Simulation summary

Compound	Symmetry	Theory	Result
vacancy-ordered double perovskite Rb2PdBr6	-	WC	unit-cell volume (36 atoms) 1107 Å³
LiAlS2	R-3m	optB88-vdW	unit-cell volume (hexagonal axes) 192.5 Å³; number of atoms in the cell 12
HfAu2	I4/mmm	DFT (r2SCAN)	unit-cell volume (6 atoms) 109.6 Å³
hexagonal Na3Sb	P6_3/mmc	PBEsol+D3(BJ)	unit-cell volume 214.9 Å³; number of formula units Z 2
NaLiZnP2O7	C222_1	DFT (r2SCAN)	unit-cell volume 590.4 Å³; number of atoms in the cell 48
La2TeO6	P321	DFT (r2SCAN)	unit-cell volume 419.6 Å³; number of formula units Z 3
In3Al2As5	R3m	hybrid DFT (HSE06)	unit-cell volume (hexagonal axes) 785.7 Å³; number of formula units Z 3; volume per atom 26.19 Å³
Pt4Ag2Se3S3	P3m1	B1WC	unit-cell volume 228.1 Å³; number of formula units Z 1
PrPt2	Fd-3m	MS2	unit-cell volume 458.2 Å³; number of formula units Z 8; volume per atom 19.09 Å³
Y2InSbO7	Ama2	DFT (r2SCAN)	unit-cell volume 566.1 Å³; number of atoms in the cell 44; volume per atom 12.87 Å³
MgZn4Se5	Cmc21	DFT (r2SCAN)	unit-cell volume 937.6 Å³; number of formula units Z 4
RbY(TeO3)2	Pnma	hybrid DFT (HSE06)	unit-cell volume 758.4 Å³; number of formula units Z 4
V2ZrS5Te	P3m1	rVV10	unit-cell volume (9 atoms) 188.4 Å³
V2MnFe6Al3	Immm	DFT (r2SCAN)	unit-cell volume 270.2 Å³; number of formula units Z 2; volume per atom 11.26 Å³
CdZnSn2O6	R3	SevenNet-l3i5 (machine-learned potential)	unit-cell volume (hexagonal axes) 381.9 Å³; number of atoms in the cell 30
CdZnTe2	Pmm2	DFT (LDA)	unit-cell volume 364.0 Å³; number of atoms in the cell 12; volume per atom 30.34 Å³
TaWTe	P4/nmm	r²SCAN+rVV10	unit-cell volume (Z = 2) 123.8 Å³
Ag2ZnBr4	I-4	DFT (LDA)	unit-cell volume 365.5 Å³; number of atoms in the cell 14
SrPtSn	P-62m	DFT (r2SCAN)	unit-cell volume 217.1 Å³; number of formula units Z 3
Pb2SnCd2S5	R3m	PET-MAD-S 1.6 (machine-learned potential)	unit-cell volume (hexagonal axes, 30 atoms) 706.6 Å³; volume per atom 23.55 Å³
cubic perovskite CaTiO3	-	HSEsol	unit-cell volume (Z = 1) 55.50 Å³; volume per atom 11.10 Å³
KV4O10	Cmcm	HSEsol	unit-cell volume (60 atoms) 773.4 Å³
CaNpTiO6	P-31c	r²SCAN+U	unit-cell volume (18 atoms) 245.0 Å³
Pb3Si	Pmma	r²SCAN+SOC	unit-cell volume (8 atoms) 285.7 Å³